DFT results

According to r2SCAN+rVV10, MnNi4Ge (C2/m) has a cell volume (12 atoms) of 134.8 Å³.